When Nb3CrC2N2 (P3m1, trigonal) is calculated with PBEsol, the unit cell volume (8 atoms) is 81.93 Å³ and the volume per atom is 10.24 Å³.

We ran r2SCAN on Ga2ZnCa (R-3m, rhombohedral) and found that its unit cell volume (hexagonal axes) is 250.8 Å³ and its number of atoms in the cell is 12.

When InAuNi2 (I-4m2, tetragonal) is calculated with r2SCAN, the unit cell volume is 115.7 Å³ and the number of formula units Z is 2.

We ran SevenNet-0 (machine-learned potential) on TiCrSr2O6 (Fm-3m, cubic) and found that its unit cell volume is 474.9 Å³ and its number of formula units Z is 4.

We ran r2SCAN on BaSiC3 (P63/mmc) and found that its volume of the conventional unit cell (Z = 4) is 326.6 Å³ and its volume per atom is 16.33 Å³.

When Si2BAs (P-42c, tetragonal) is calculated with r2SCAN, the unit cell volume is 260.2 Å³, the number of formula units Z is 4 and the volume per atom is 16.26 Å³.

When CrBaIO6 (P312, trigonal) is calculated with r2SCAN, the unit-cell volume is 134.3 Å³ and the number of atoms in the cell is 9.

When AlIn5P4Sb2 (Cm, monoclinic) is calculated with PET-MAD-S 1.6 (machine-learned potential), the unit-cell volume is 664.5 Å³, the number of formula units Z is 2 and the volume per atom is 27.69 Å³.

When MnP-type nickel monosilicide (Pnma, orthorhombic) is calculated with LDA, the volume of the conventional unit cell is 91.70 Å³ and the number of atoms in the cell is 8.

When TiVSi (P4/nmm) is calculated with PET-MAD-S 1.6 (machine-learned potential), the unit cell volume (Z = 2) is 86.51 Å³ and the volume per atom is 14.42 Å³.

When InBiSe3 (R3m, rhombohedral) is calculated with PET-OMAD-S+D3(BJ) (machine-learned potential), the volume of the unit cell (hexagonal axes) is 373.3 Å³ and the number of atoms in the cell is 15.

We ran PBEsol on V2CGa (R-3m, rhombohedral) and found that its volume of the unit cell (hexagonal axes, Z = 3) is 140.4 Å³ and its volume per atom is 11.70 Å³.

When PdCsF3 (Pm-3m, cubic) is calculated with r2SCAN, the volume of the unit cell is 83.45 Å³ and the number of atoms in the cell is 5.

We ran r²SCAN+rVV10 on CdLi2SiSe4 (I-42m, tetragonal) and found that its unit cell volume (16 atoms) is 376.0 Å³ and its volume per atom is 23.50 Å³.

When Li2GeSe3 (Imm2, orthorhombic) is calculated with PBEsol, the unit cell volume (Z = 2) is 277.7 Å³ and the volume per atom is 23.14 Å³.

When Cu2ZrHf (P4mm, tetragonal) is calculated with LAK, the cell volume V is 71.68 Å³, the number of formula units Z is 1 and the volume per atom is 17.92 Å³.

We ran r2SCAN on Ga2Pd2ScBa (P-3m1, trigonal) and found that its unit-cell volume (Z = 1) is 133.0 Å³.

When WC (F-43m) is calculated with PBEsol, the unit cell volume (Z = 4) is 101.6 Å³.

When SnNaH (P21/m, monoclinic) is calculated with PBEsol, the conventional cell volume is 125.3 Å³, the number of atoms in the cell is 6 and the volume per atom is 20.88 Å³.

We ran PBE on NiPdGeSi (P21/m, monoclinic) and found that its cell volume V is 115.7 Å³ and its number of atoms in the cell is 8.

When CoCrN2 (P63mc) is calculated with PBEsol, the volume of the conventional unit cell is 66.02 Å³ and the number of atoms in the cell is 8.

When Y3Al2BN6 (P3m1) is calculated with PET-OMAD-S (machine-learned potential), the cell volume V (Z = 1) is 161.3 Å³.

When SnCdAg2Se2Te2 (Fmm2, orthorhombic) is calculated with PBEsol, the volume of the conventional unit cell is 958.1 Å³, the number of atoms in the cell is 32 and the volume per atom is 29.94 Å³.

When Li3Zr2Ir3B (R3m) is calculated with PET-OMAD-S (machine-learned potential), the unit cell volume (hexagonal axes) is 370.7 Å³ and the number of formula units Z is 3.

When Sr2ScAs2 (Ibam) is calculated with r²SCAN+rVV10, the unit cell volume (Z = 4) is 584.4 Å³.

We ran HSE06 on cubic perovskite NiAgF3 (Pm-3m, cubic) and found that its cell volume V (Z = 1) is 63.05 Å³.

We ran rev-vdW-DF2 on germanium dichloride (P42/mnm, tetragonal) and found that its unit cell volume is 158.1 Å³ and its number of formula units Z is 2.

When Al2Ni3ZnHf2 (P-4m2, tetragonal) is calculated with PET-OMat-S (machine-learned potential), the cell volume is 115.8 Å³ and the number of atoms in the cell is 8.

We ran r2SCAN on SnAg2BaS4 (I222, orthorhombic) and found that its unit cell volume (16 atoms) is 406.0 Å³.

We ran PBEsol on Ti6Zn2AlIn3 (I4mm) and found that its unit cell volume is 402.9 Å³, its number of formula units Z is 2 and its volume per atom is 16.79 Å³.

We ran r2SCAN on KRu2P2 (I4/mmm) and found that its conventional cell volume is 202.2 Å³ and its number of atoms in the cell is 10.

When SnCoLi2S4 (I-42m, tetragonal) is calculated with HSE06, the unit-cell volume (Z = 2) is 337.9 Å³.